Simulation summary

Task: estimate the r2SCAN+rVV10 result for tetragonal AgLaOS (001) with a cubic HfRu (100) overlayer.
Answer: shortest distance across 2.54 Å and interface dipole -0.03 eV